{"formula": "FePdS2", "sg": "P-6m2", "xc": "r2SCAN+rVV10", "remark": "another spin order may be lower", "total magnetic moment [μB per formula unit]": 2.45}
{"formula": "RbNaRhF6", "sg": "P312", "xc": "r²SCAN", "remark": "another spin order may be lower", "net moment [μB/formula unit]": 1.00}
{"formula": "KNa2HgF6", "sg": "R3", "xc": "r²SCAN", "magnetic moment [μB per formula unit]": 1.0}
{"formula": "WB6", "sg": "Pnnm", "xc": "GGA-PBE", "net magnetisation per formula unit [μB]": 0.00}
{"formula": "ZrNi9Si4", "sg": "I4/mcm", "xc": "r²SCAN", "net magnetisation per formula unit [μB]": 0.00}
{"formula": "VNi2Se6", "sg": "C2/m", "xc": "HSE", "remark": "another spin order may be lower", "total magnetic moment [μB per formula unit]": 1.53}
{"formula": "ZrSnSe4", "sg": "Cmc2_1", "xc": "r2SCAN+rVV10", "magnetic moment [μB/formula unit]": 0.00}
{"formula": "Mn5Ga12", "sg": "Amm2", "xc": "r²SCAN", "total spin moment [μB/formula unit]": 4.11}
{"formula": "Fe9SnSi2", "sg": "Immm", "xc": "DFT-LDA", "remark": "another spin order may be lower", "total spin moment [μB per formula unit]": 14.46}
{"formula": "Cs2AgF4", "sg": "Cmce", "xc": "DFT-LDA", "net magnetisation per formula unit [μB]": 0.00}
{"formula": "CaRuFeGe2", "sg": "I-4m2", "xc": "r²SCAN", "magnetic moment per formula unit [μB]": 2.50}
{"formula": "Ti2NbIn", "sg": "P42/mmc", "xc": "r2SCAN+rVV10", "magnetic moment [μB per formula unit]": 0.00}
{"formula": "Na2Zn3Te4", "sg": "Ibam", "xc": "r2SCAN+rVV10", "total magnetic moment [μB per formula unit]": 0.00}
{"formula": "barium manganese arsenide", "sg": "I4/mmm", "xc": "BEEF-vdW", "remark": "in its own antiferromagnetic order", "total magnetic moment [μB/formula unit]": 0.00}
{"formula": "layered LiRhO2", "sg": "R-3m", "xc": "GGA-PBE", "total magnetic moment [μB per formula unit]": 0.00}
{"formula": "potassium hexafluoroosmate(V)", "sg": "R-3", "xc": "GGA-PBEsol", "remark": "other calculations of this phase find no net moment", "net magnetic moment [μB per formula unit]": 3.00}
{"formula": "Ni5Co2Sn", "sg": "I4/mmm", "xc": "optB88-vdW", "remark": "another spin order may be lower", "total spin moment per formula unit [μB]": 4.73}
{"formula": "GdSeI", "sg": "Pmmn", "xc": "r2SCAN+rVV10", "magnetic moment per formula unit [μB]": 0.00}
{"formula": "BaBe2CoF8", "sg": "C2/m", "xc": "r2SCAN+U", "total spin moment [μB per formula unit]": 3.0}
{"formula": "CoSbO2Br", "sg": "P2_1/m", "xc": "r2SCAN+U+rVV10", "net magnetic moment [μB/formula unit]": 0.00}
{"formula": "Pt3Ga3Sn4", "sg": "Im-3m", "xc": "r²SCAN", "net magnetic moment [μB/formula unit]": 0.00}
{"formula": "SrAlSi", "sg": "P6_3/mmc", "xc": "GGA-PBEsol", "total magnetic moment per formula unit [μB]": 0.00}
{"formula": "HfGeS", "sg": "P4/nmm", "xc": "r²SCAN", "total magnetic moment [μB per formula unit]": 0.00}
{"formula": "CdVAlO4", "sg": "Imma", "xc": "AM05+U", "remark": "another spin order may be lower", "total spin moment [μB/formula unit]": 2.00}